First-principles data

| formula | space group | case | method | result |
|---|---|---|---|---|
| orthorhombic As$_{2}$O$_{6}$S | P2$_{1}$2$_{1}$2 | - | r2SCAN+rVV10 | vib. free energy (50 K) 82 meV/atom; vib. free energy (100 K) 80 meV/atom; vib. free energy (200 K) 68 meV/atom; vib. free energy (298 K) 51 meV/atom; vib. free energy (600 K) -37 meV/atom; vib. free energy (1000 K) -205 meV/atom |
| hexagonal B$_{2}$K$_{3}$Nb$_{3}$O$_{12}$ | P$\bar{6}$2m | - | DFT (r2SCAN) | formation enthalpy -2.7 eV/atom |
| orthorhombic Ce$_{2}$S$_{2}$Se | Immm | - | r2SCAN+rVV10 | energy above the convex hull 84 meV/atom; E$_{coh}$ 5.77 eV/atom; mass per unit volume 4.43 g/cm³ |
| Cu2CdSnSe2S2 | Fmm2 | Sb on Sn's site | r2SCAN with HSE06 band edges | ZPL (h⁺ capture at q = 0) 0.65 eV; reorganization energy for hole capture by the q = 0 defect 0.13 eV; mean energy of the phonons coupled to hole capture by a centre of charge 0 24 meV; lower limit on the Huang–Rhys factor for hole capture by a center of charge 0 5.4; classical energy barrier for hole capture by multiphonon emission at charge 0 0.52 eV; free-to-bound emission peak (radiative hole capture, initial q = 0) 0.52 eV |